Calculations on α-arsenic telluride with r²SCAN+rVV10 yield a unit cell volume of 585.8 Å³ and a number of formula units Z of 4. Calculations on Al<sub>4</sub>HgP<sub>4</sub>Se in R3m with r²SCAN+rVV10 yield a unit cell volume (hexagonal axes, Z = 3) of 651.6 Å³ and a volume per atom of 21.72 Å³. Calculations on LiAlS2 in R3m with SevenNet-0 (machine-learned potential) yield a unit cell volume (hexagonal axes, Z = 3) of 242.0 Å³ and a volume per atom of 20.17 Å³. Calculations on LiCu6O8 in Fm-3m with r2SCAN yield a unit cell volume of 714.0 Å³, a number of formula units Z of 4 and a volume per atom of 11.90 Å³. Calculations on dibarium ferrite in Pbam with r²SCAN+U yield a unit cell volume of 258.7 Å³, a number of atoms in the cell of 18 and a volume per atom of 14.37 Å³. With r²SCAN+U, we obtain for thulium copper oxide (Tm<sub>2</sub>CuO<sub>4</sub>) in I4/mmm a unit cell volume of 164.1 Å³, a number of atoms in the cell of 14 and a volume per atom of 11.72 Å³. With PBE, we obtain for hexagonal close-packed sodium a unit cell volume of 76.03 Å³ and a number of atoms in the cell of 2. Calculations on zirconium tungsten molybdenum carbide (ZrW<sub>2</sub>Mo<sub>2</sub>C<sub>5</sub>) in P3m1 with OFR2 yield a unit cell volume (Z = 1) of 108.6 Å³. Calculations on vanadium molybdenum germanide (V<sub>2</sub>MoGe<sub>2</sub>) in P4/mbm with PBEsol yield a unit cell volume (10 atoms) of 141.8 Å³. Calculations on ZnHg<sub>3</sub>STe<sub>3</sub> in R3m with PBEsol yield a unit cell volume (hexagonal axes) of 726.4 Å³, a number of formula units Z of 3 and a volume per atom of 30.27 Å³. With r²SCAN+D3(BJ), we obtain for titanium disulfide in P4<sub>2</sub>/nmc a unit cell volume (6 atoms) of 144.7 Å³. With PBEsol, we obtain for scandium tantalum niobium oxide (Sc<sub>2</sub>TaNbO<sub>8</sub>) in C2 a unit cell volume of 259.9 Å³ and a number of formula units Z of 2. With PBE, we obtain for Be<sub>2</sub>RbBO<sub>3</sub>F<sub>2</sub> in R32 a unit cell volume (hexagonal axes, Z = 3) of 356.4 Å³. With r2SCAN, we obtain for Li3LaAs2 in P-3m1 a unit cell volume of 115.6 Å³ and a number of atoms in the cell of 6. With MACE-MPA-0 (machine-learned potential), we obtain for Al<sub>2</sub>ZnGeO<sub>6</sub> in P-6m2 a unit cell volume of 109.6 Å³ and a number of formula units Z of 1. With LDA, we obtain for MgIr2In in Fm-3m a unit cell volume (16 atoms) of 244.8 Å³. Calculations on HfPbSi<sub>3</sub>O<sub>9</sub> in P-6c2 with r2SCAN yield a unit cell volume of 382.2 Å³ and a number of formula units Z of 2. With vdW-DF, we obtain for In3AuBi4 in I-42m a unit cell volume of 663.3 Å³ and a number of formula units Z of 2. Calculations on PbPdS in P213 with r²SCAN+rVV10 yield a unit cell volume (12 atoms) of 244.8 Å³. With r²SCAN+D4, we obtain for Bi<sub>2</sub>OS<sub>2</sub> in P4/nmm a unit cell volume (Z = 2) of 217.5 Å³ and a volume per atom of 21.75 Å³. Calculations on Cd<sub>2</sub>Cl<sub>3</sub>Br in Pmm2 with r²SCAN+D3(BJ) yield a unit cell volume of 158.3 Å³ and a number of formula units Z of 1. With PBEsol, we obtain for CsCl-type ruthenium monosilicide in Pm-3m a unit cell volume (2 atoms) of 24.64 Å³. With WC, we obtain for hafnium tantalum nitride (Hf<sub>3</sub>TaN) in Pm-3m a unit cell volume (5 atoms) of 86.13 Å³. Calculations on tetradymite-type Bi<sub>2</sub>Te<sub>2</sub>Se in R-3m with HSE06+D3 yield a unit cell volume (hexagonal axes, Z = 3) of 488.7 Å³ and a volume per atom of 32.58 Å³. Calculations on Hf<sub>3</sub>Ni<sub>4</sub>Zn<sub>2</sub> intermetallic in C2/m with HSE06 yield a unit cell volume of 271.5 Å³ and a number of atoms in the cell of 18. With PBE, we obtain for TiNiCu intermetallic in I4mm a unit cell volume of 78.13 Å³ and a number of atoms in the cell of 6. Calculations on niobium sulfide (Nb<sub>3</sub>S<sub>4</sub>) in P6<sub>3</sub>/m with r2SCAN yield a unit cell volume of 273.1 Å³ and a number of formula units Z of 2. With PBEsol, we obtain for ThCs<sub>2</sub>Br<sub>5</sub>I in I4mm a unit cell volume of 719.7 Å³ and a number of atoms in the cell of 18. Calculations on W<sub>2</sub>TeSe<sub>3</sub> in Pm with r²SCAN+rVV10 yield a unit cell volume of 137.1 Å³ and a number of formula units Z of 1. Calculations on Mg4ZnSe5 in R3m with HSE06 yield a unit cell volume (hexagonal axes) of 771.5 Å³, a number of atoms in the cell of 30 and a volume per atom of 25.72 Å³. With HSE06, we obtain for TaTiMo<sub>10</sub> intermetallic in C2/m a unit cell volume of 373.8 Å³ and a number of atoms in the cell of 24. With r2SCAN, we obtain for strontium bismuth oxide (Sr<sub>5</sub>Bi<sub>2</sub>O<sub>2</sub>) in Pbam a unit cell volume of 518.4 Å³, a number of atoms in the cell of 18 and a volume per atom of 28.80 Å³.